First-principles data

Within r2SCAN+rVV10, Aea2 Si2CN4(100) on P4/mmm TiAl(101) (remark: an idealized interface; this method failed its lab check) is found to have a clamped-ion inverse interface capacitance of -2.4 m²/F and an interface contribution to EOT (frozen ions) of -0.8 angstrom.